{"compound": "NbIr", "space_group": "Pmma", "method": "PBE", "conventional cell volume (Z = 2) [Å³]": 65.11}
{"compound": "Y2AgP2O", "space_group": "C2/m, No. 12", "method": "r2SCAN+D3(BJ)-ATM", "volume of the unit cell (Z = 4) [Å³]": 442.5, "volume per atom [Å³]": 18.44}
{"compound": "Al2Si3O8(OH)2·H2O", "space_group": "P1, No. 1", "method": "r2SCAN+D4", "unit cell volume (Z = 1) [Å³]": 199.2}
{"compound": "ordered CuIn0.5Al1.5", "space_group": "Fmm2, No. 42", "method": "PBE", "unit cell volume (24 atoms) [Å³]": 391.3}
{"compound": "LaCoGeN", "space_group": "P4/nmm, No. 129", "method": "r2SCAN", "volume of the conventional unit cell (8 atoms) [Å³]": 126.9}
{"compound": "Th3Zr2Sb2S", "space_group": "P4/mmm, No. 123", "method": "r2SCAN", "unit cell volume (8 atoms) [Å³]": 212.7}
{"compound": "YLiAu4", "space_group": "R3m", "method": "PBEsol", "cell volume (hexagonal axes, Z = 3) [Å³]": 319.1}
{"compound": "ordered Mg0.75Hg0.25S0.75Se0.25", "space_group": "Cm, No. 8", "method": "HSE06", "unit cell volume [Å³]": 389.6, "number of atoms in the cell": 16, "volume per atom [Å³]": 24.35}
{"compound": "ordered YAgSe0.5S0.5Te", "space_group": "Cm, No. 8", "method": "MACE-MPA-0 (machine-learned potential)", "cell volume (16 atoms) [Å³]": 431.8}
{"compound": "Zr8Sn15TcO47F", "space_group": "P1, No. 1", "method": "r2SCAN", "cell volume V [Å³]": 879.8, "number of formula units Z": 1}
{"compound": "Cu2InAlSe4 (copper indium aluminum selenide)", "space_group": "I-4, No. 82", "method": "r2SCAN+rVV10", "cell volume [Å³]": 364.0, "number of formula units Z": 2}
{"compound": "C5H10N2O6", "space_group": "P2_1, No. 4", "method": "r2SCAN+D3(BJ)", "cell volume [Å³]": 398.9, "number of formula units Z": 2, "volume per atom [Å³]": 8.673}
{"compound": "In2GaN3", "space_group": "I4/mmm", "method": "MACE-MPA-0 (machine-learned potential)", "cell volume V [Å³]": 144.0, "number of atoms in the cell": 12}
{"compound": "SnSi2", "space_group": "P3m1", "method": "GFN1-xTB (tight binding)", "cell volume [Å³]": 151.2, "number of formula units Z": 2, "volume per atom [Å³]": 25.19}
{"compound": "TiSSe", "space_group": "P3m1, No. 156", "method": "r2SCAN+D3(BJ)", "unit cell volume (3 atoms) [Å³]": 61.34}
{"compound": "Pb3Sn3STe5", "space_group": "Pmmm, No. 47", "method": "PBE", "unit-cell volume (Z = 1) [Å³]": 395.4}